Calculated properties

When hexagonal CaAg₆Al₄ [P-6m2] is calculated with r²SCAN, the formation energy is -0.12 eV atom⁻¹.

We ran GGA-PBEsol on hexagonal ZnRe₃N₆ [P6₃/mcm] and found that its volumetric mass density is 10.62 g/cm³, its signed distance to the hull of all other phases (positive above) is 32 meV/atom and its electronic density of states at the Fermi level N(E_F) is 0.18 per eV per atom.

When rhombohedral Cs₄CaNi₃F₁₂ [R-3m] (at 300 kelvin) is calculated with r²SCAN+U, the κ_lat (a axis) is 1.6 W m-1 K-1, the b-direction phonon thermal conductivity k_ph is 1.6 W m-1 K-1 and the lattice part of the thermal conductivity along c is 2.3 W m-1 K-1.

We ran r²SCAN+U on orthorhombic AgCuRhO₄ [Imma] and found that its plasma energy is 1.68 eV, its root-mean-square Fermi velocity is 1.68 ×10⁵ m/s, its electrical resistivity times electron MFP is 32.0 ×10⁻¹⁶ Ω m², its plasma frequency along the direction where it is lowest is 1.19 eV, its ħω_p (max) is 2.10 eV and its figure of merit ρλ along the optimal transport axis is 20.6 ×10⁻¹⁶ Ω m².

We ran GLLB-SC on Pb5HgS6 [P-3m1] and found that its CBM effective mass is 0.22 m₀.

We ran GGA-PBEsol on PbGe5 [P63mc] and found that its formation energy is 0.16 eV atom⁻¹.

We ran r²SCAN on rhombohedral Sc₄Cu₂AuZn [R-3m] and found that its bandwidth of hyperbolic dispersion is 0.00 eV and its average interband contribution to Im(ε) in the 800–2500 nm range is 22.

We ran r²SCAN on trigonal BaRu₂O₆ [P-31m] (at 600 kelvin) and found that its lattice thermal conductivity κ_L is 3.1 W m-1 K-1, its κ_lat without phonon-isotope scattering is 3.1 W m-1 K-1, its lattice thermal conductivity κ_L for 100 nm grains is 2.8 W m-1 K-1, its lattice component of thermal diffusivity is 1.2 mm²/s, its isochoric volumetric heat capacity is 2.58 MJ/(m³ K) and its heat-capacity-weighted phonon–phonon linewidth in per cent of frequency is 3.0.

When tetragonal Tl₂MgSnS₄ [I-42m] is calculated with HSE, the calculated energy gap is 1.36 eV.

When DyPS4 [I41/acd] is calculated with r²SCAN, the shear modulus μ is 25.6 GPa, the modulus of elasticity is 64.7 GPa, the Poisson's ratio σ is 0.26, the volumetric mass density is 3.90 g/cm³, the K is 45.2 GPa and the A_U is 0.25.

We ran r²SCAN+DMFT at 600 K with J = 0.4 eV and a fixed double counting on Y2Co3P4 [Cmce] (j: 0.4, double counting: fixed, bands: r2scan, kelvin: 600) and found that its share of the density of states projected onto magnetic ions at the poorer gap edge in dynamical mean-field theory (0 if there is no gap or a wide band sets it) is 0.00 %.

When orthorhombic Gd₃GaO₆ [Cmc2₁] is calculated with r²SCAN, the ferroelectric switching barrier (upper bound) is 221 meV/atom, the upper bound on the polar well depth is 221 meV/atom, the upper bound on the ideal switching field is 188 MV/cm and the total-energy difference E(nonpolar reference) − E(polar) is 221 meV/atom.

We ran r²SCAN on wurtzite-derived ZnTiN₂ (at 600 kelvin) and found that its cubic anharmonic force as a percentage of the harmonic force at classical thermal displacements is 23, its percent of heat-carrying phonon scattering due to four-phonon processes is 9 and its percentage of lattice thermal conductivity from wave-like tunnelling is 3.

When monoclinic HgCdTe₂ [Cm] is calculated with r²SCAN with spin–orbit coupling (remark: The undoped crystal's own electrons and holes change the coefficient by 10 μV/K or more up to 10¹⁸ per cm³ at 300 K, up to 10¹⁹ at 600 K and up to 10²⁰ at 900 K, and the second set's often at heavier doping and lower temperature too. Those values, of which some even have their sign reversed, hang on the gap, and on giving electrons and holes the same relaxation time. r2SCAN usually makes a gap too narrow. HSE06 gives these bands a gap of 0.45 eV), the relaxation-time-normalized conductivity at 300 K (undoped, third-highest principal value) is 0.090 ×10¹⁸ per Ω m s, the relaxation-time-normalized conductivity at 600 K (undoped, third-highest principal value) is 0.55 ×10¹⁸ per Ω m s and the relaxation-time-normalized conductivity at 900 K (undoped, third-highest principal value) is 1.3 ×10¹⁸ per Ω m s.

We ran r²SCAN on orthorhombic Sr₅Ga₂N₄ [Cmce] (at 300 kelvin) and found that its median free path of the heat carriers is 36 nm, its median v_g of heat-carrying phonons is 2.4 km s⁻¹ and its median phonon lifetime (heat-carrying modes) is 13 ps.

When hexagonal MgCo₆Ge₆ [P6/mmm] is calculated with r²SCAN, the DOS(E_F) is 0.33 per eV per atom.

We ran HSE on orthorhombic Li₄SrCaSi₂O₈ [Pbcm] and found that its calculated energy gap is 6.74 eV.

We ran r²SCAN on orthorhombic MoGaGe [Fdd2] and found that its formation energy is -0.13 eV atom⁻¹.

When orthorhombic BeScAlTiO₆ [P2₁2₁2₁] is calculated with r²SCAN, the formation energy is -3.39 eV atom⁻¹.

We ran r²SCAN on orthorhombic Y₃Rh₂Ga₉ [Immm] and found that its reflectivity at 450 nm is 54 %, its reflectivity at 550 nm is 55 %, its reflectivity at 633 nm is 59 % and its reflectivity at 650 nm is 60 %.

When monoclinic La₂ScZrAs₄ [P2/m] is calculated with r²SCAN, the abs(C_Q) for Zr is 5.31 MHz and the position of the highest-frequency peak in the zirconium NQR spectrum is 1.55 MHz.

We ran r²SCAN+U+rVV10 on monoclinic MnInBrCl₂ [P2₁/m] and found that its splitting between the top valence band and the next same-spin band is 0.01 eV.

When tetragonal La₅Ni₂Sn [I4/mcm] is calculated with r²SCAN, the volume scaling exponent of the magnetic moment is 3.82 and the K is 47.7 GPa.

We ran r²SCAN on hexagonal CoSn₈ [P-62m] (remark: metallic, and in good metals electrons carry most of the heat) and found that its K/μ is 5.61, its speed of sound (longitudinal) is 2.90 km s⁻¹, its transverse sound velocity is 1.10 km s⁻¹, its mean sound speed is 1.25 km s⁻¹, its Debye temperature is 127 K and its minimum lattice contribution to the thermal conductivity is 0.33 W m-1 K-1.

We ran r²SCAN on tetragonal TaNb₈ [I4/mmm] and found that its shear modulus μ is 30.8 GPa, its modulus of elasticity is 87.4 GPa, its Poisson's ratio σ is 0.42, its volumetric mass density is 9.45 g/cm³, its K is 178 GPa and its A_U is 1.6.

We ran PBEsol+SOC on orthorhombic CoVO₃ [Cmcm] and found that its magnetic moment per atom is 0.66 μ_B/atom.

When Tl2TaBr4Cl2 [C2/m] is calculated with HSE, the calculated energy gap is 1.47 eV.

We ran WC on MgYZn2In [I-4m2] and found that its mean density of states in a window of roughly ±0.2 eV centred on E_F is 0.484 states/eV per atom.

We ran r²SCAN with HSE06 band edges on S on O's site in monazite-type BiPO4 [P21/c] (site 4e at 0.18 0.51 0.24, in the growth that favours it most) (remark: further charges may be stable) and found that its defect formation energy of the -2 charge state for E_F at the valence band edge is 11.45 eV, its defect formation energy of the -3 charge state for E_F at the valence band edge is 16.63 eV and its defect formation energy of the -4 charge state for E_F at the valence band edge is 21.32 eV.

We ran HSE06 with spin–orbit coupling on electrons in Mg3ZnS4 [P-43m] and found that its thermoelectric power at 900 K and a carrier density of 1e+18 cm⁻³ is -464 uV/K, its thermoelectric power at 900 K and a carrier density of 1e+19 cm⁻³ is -270 uV/K and its thermoelectric power at 900 K and a carrier density of 1e+20 cm⁻³ is -109 uV/K.

We ran rev-vdW-DF2 on hexagonal CaB₂C₆ [P6/mmm] and found that its magnetic moment per atom is 0.00 μ_B/atom.

We ran r²SCAN on tetragonal W₃MoCu₂Co₁₀ [P4/mmm] (external pressure of 2.5 GPa) (remark: doubtful: a reported test of magnetic order or of stability may not show what is said of it) and found that its highest spin magnetic moment among all atomic sites is 1.656 μ_B.